Calculated properties

According to DFT (PBEsol), a (110)-oriented AgAuCaIn surface (space group F-43m) (4.9-Å-thick slab) has a density of states within about 0.2 eV of the Fermi level of 0.568 states/eV per atom. At the rVV10 level, MoS3TaTe (space group P3m1) shows a formation energy of -0.8 eV/atom. According to r2SCAN+rVV10, Bi2Ni2S5 (space group P2_1/m) has a volume of 20 Å³/atom. According to HSE06 hybrid DFT, ordered Ta0.25Nb0.75As0.5P0.5 (space group Cm) (remark: doubtful: it includes the strain energy of another functional's geometry) has an energy of mixing from Nb2AsP and Ta2AsP in the Cm structure of -1.130 meV/atom. According to r2SCAN meta-GGA, Al3Ti2V4 (space group C2/m) has a bulk modulus of 120 GPa. According to r2SCAN+rVV10, AuCsPuS3 (space group Cmcm) has an electron mass (along a) of 2.7 m_e and an electron mass (along c) of 11 m_e. According to r2SCAN meta-GGA, FeSSe (space group P2/m) has an energy above hull of 60 meV/atom, a cohesive energy of 3.74 eV/atom and a density of 6.14 g/cm³. At the r2SCAN+rVV10 level, melt-quenched amorphous Se-Ge-As (38 at.% Ge and 7 at.% As, balance Se) (remark: a learned potential made the glass) shows a harmonic heat capacity (100 K) of 0.222 J/(g K), a harmonic heat capacity (150 K) of 0.268 J/(g K), a harmonic heat capacity (200 K) of 0.290 J/(g K), a harmonic heat capacity (250 K) of 0.302 J/(g K), a harmonic heat capacity (300 K) of 0.309 J/(g K) and a harmonic heat capacity (400 K) of 0.317 J/(g K).